Calculated properties

With r2SCAN, we obtain for the Bi2BaF8(001) surface (C2/m) (half a plane of BaF2 termination above F) an outward relaxation of surface F atoms relative to the slab center of -0.11 Å and an outward relaxation of surface Ba atoms relative to the slab center of -0.42 Å. Calculations on the TiAl3-type Ga3Hf(112) surface (Ga3Hf termination above Ga3Hf) with r2SCAN yield an outward relaxation of surface Hf atoms relative to the slab center of -0.14 Å. With r2SCAN, we obtain for the Li2KBO3(100) surface (Pnma) (K termination above O) an outward relaxation of surface K atoms relative to the slab center of -0.50 Å. Calculations on the KTe3O6F(01-12) surface (R-3) (Te termination above O) with r2SCAN yield an outward relaxation of surface Te atoms relative to the slab center of -0.27 Å. With r2SCAN, we obtain for the LiSiB6(001) surface (Cmce) (LiB2 termination above B) an outward relaxation of surface Li atoms relative to the slab center of 0.31 Å and an outward relaxation of surface B atoms relative to the slab center of -0.13 Å. Calculations on the Mo6DyS8 Chevrel phase(10-11) surface (half a plane of Dy termination above S) with r2SCAN yield an outward relaxation of surface Dy atoms relative to the slab center of -1.74 Å. With r2SCAN, we obtain for the Cr2P5O16(100) surface (P2/c) (half a plane of O termination above half a plane of O and O) an outward relaxation of surface O atoms relative to the slab center of -0.03 Å. Calculations on the HfSr2GeO6(110) surface (P4/mmm) (half a plane of O termination above Sr2HfGeO2) with r2SCAN yield an outward relaxation of surface O atoms relative to the slab center of -0.34 Å. Calculations on the (100) surface of YScPd (Pnma) (ending in Pd over Sc) with r2SCAN yield an outward relaxation of surface Pd atoms relative to the slab center of -0.43 Å. With r2SCAN, we obtain for the NbAlSr4O8(102) surface (P2_1/c) (O termination above Nb) an outward relaxation of surface O atoms relative to the slab center of 0.38 Å. Calculations on the iron germanide(31-2) surface (C2/m) (FeGe2 termination above 2 Fe) with r2SCAN yield an outward relaxation of surface Fe atoms relative to the slab center of -0.20 Å. Calculations on the Sc6GeS4(100) surface (Cmcm) (Sc6GeS4 termination above Sc6GeS4) with r2SCAN yield an outward relaxation of surface S atoms relative to the slab center of 0.07 Å and an outward relaxation of surface Ge atoms relative to the slab center of -0.01 Å. With r2SCAN, we obtain for the (101) surface of Nd5Ga3 (I4/mcm) (ending in half a plane of Nd over Nd and Ga) an outward relaxation of surface Nd atoms relative to the slab center of -0.24 Å. With r2SCAN, we obtain for the Rh2HoSi2(001) surface (I4/mmm) (half a plane of Ho termination above Si) an outward relaxation of surface Ho atoms relative to the slab center of -0.40 Å. Calculations on the (001) surface of MnPd2 (Pnma) (ending in Pd over Mn) with r2SCAN yield an outward relaxation of surface Pd atoms relative to the slab center of -0.10 Å. With r2SCAN, we obtain for the ZnSr3O4(201) surface (Cmmm) (O termination above Sr3ZnO2) an outward relaxation of surface O atoms relative to the slab center of -0.33 Å. With r2SCAN, we obtain for the (101) surface of Pd5GaP (P4/mmm) (ending in half a plane of Pd over Pd and Pd) an outward relaxation of surface Pd atoms relative to the slab center of -0.19 Å. Calculations on the PtCaSi(100) surface (Pnma) (Ca termination above Si) with r2SCAN yield an outward relaxation of surface Ca atoms relative to the slab center of -0.16 Å. Calculations on the 3C-gallium phosphide(110) surface (GaP termination above GaP) with r2SCAN yield an outward relaxation of surface Ga atoms relative to the slab center of -0.42 Å and an outward relaxation of surface P atoms relative to the slab center of 0.19 Å. With r2SCAN+U, we obtain for the (100) surface of Ti2VO6 (P42/mnm) (ending in 3 O over Ti2V) an outward relaxation of surface O atoms relative to the slab center of 0.06 Å. Calculations on the yttrium oxyfluoride(11-1) surface (P2_1/c) (F termination above O) with r2SCAN yield an outward relaxation of surface F atoms relative to the slab center of -0.12 Å. With r2SCAN, we obtain for the Ni2HfSi2(001) surface (I4/mmm) (half a plane of Hf termination above Si) an outward relaxation of surface Hf atoms relative to the slab center of -0.44 Å. With r2SCAN, we obtain for the BiSrO3(010) surface (P2_1/c) (O termination above O and SrO) an outward relaxation of surface O atoms relative to the slab center of -0.43 Å. With r2SCAN, we obtain for the Na3ThP3O11(001) surface (P-1) (half a plane of O termination above Na) an outward relaxation of surface O atoms relative to the slab center of -0.13 Å. With r2SCAN, we obtain for the ZnLu2O4(100) surface (C2/m) (O termination above O and Lu) an outward relaxation of surface O atoms relative to the slab center of -0.12 Å. With r2SCAN, we obtain for the PtY4S2(001) surface (Cmcm) (half a plane of YPt termination above Y) an outward relaxation of surface Y atoms relative to the slab center of -0.15 Å and an outward relaxation of surface Pt atoms relative to the slab center of -0.74 Å. With r2SCAN, we obtain for the Al7Ag2Ca3(10-11) surface (R-3m) (half a plane of Ca termination above Al) an outward relaxation of surface Ca atoms relative to the slab center of -0.33 Å. With r2SCAN+rVV10, we obtain for the As2SeS2(100) surface (P2_1/c) (S termination above As) an outward relaxation of surface S atoms relative to the slab center of 0.12 Å. Calculations on the sodium hydride(110) surface (Fm-3m) (half a plane of NaH termination above NaH) with r2SCAN yield an outward relaxation of surface H atoms relative to the slab center of -0.09 Å and an outward relaxation of surface Na atoms relative to the slab center of -0.16 Å. Calculations on the AgPtMg4La2(010) surface (Amm2) (AgPtMg4La2 termination above AgPtMg4La2) with r2SCAN yield an outward relaxation of surface Ag atoms relative to the slab center of 0.02 Å, an outward relaxation of surface La atoms relative to the slab center of -0.13 Å and an outward relaxation of surface Pt atoms relative to the slab center of -0.37 Å.